Calculated properties

Compound, Symmetry, Functional, Result
Cs2NaBiCl6, Fm-3m, r2SCAN, unit cell volume (40 atoms) 1287 Å³; volume per atom 32.18 Å³
Zr3MoN5, C2/m, r2SCAN, unit cell volume (36 atoms) 419.4 Å³
HfZr2Ti3Al6, C2/m, HSE06, unit cell volume 422.6 Å³; number of formula units Z 2
ScAlRu2, Fm-3m, vdW-DF3-opt2, unit cell volume (16 atoms) 235.3 Å³
Al3BP4, P-4m2, PET-OMAD-S (machine-learned potential), unit cell volume 144.1 Å³; number of formula units Z 1
K3SbO4, P2/c, HSE06, unit cell volume 261.3 Å³; number of formula units Z 2; volume per atom 16.33 Å³
C4H8Br2N4, P21/c, r2SCAN+rVV10, unit cell volume 821.5 Å³; number of formula units Z 4
YInGaAlN4, Cm, r2SCAN, unit cell volume 221.1 Å³; number of atoms in the cell 16
RbScBr3, P63/mmc, r2SCAN+rVV10, unit cell volume (10 atoms) 308.6 Å³
Cs3TaSe4, Pnma, r2SCAN+rVV10, unit cell volume 1241 Å³; number of formula units Z 4
GaIn3N4, R-3m, PBEsol, unit cell volume (hexagonal axes) 282.7 Å³; number of formula units Z 3
MgSe, R3m, SCAN+rVV10, "unit cell volume (hexagonal axes, Z = 9) 466.2 Å³"
Cd2GeSiO6, R3, LDA, unit cell volume (hexagonal axes) 318.4 Å³; number of formula units Z 3
CeSeBr, P4/nmm, SevenNet-l3i5 (machine-learned potential), unit cell volume (6 atoms) 160.8 Å³
TiCuGeSi, P4/nmm, r2SCAN+rVV10, unit cell volume (8 atoms) 112.5 Å³
Mg3Ir2H6, P-3m1, r2SCAN, unit cell volume (11 atoms) 101.6 Å³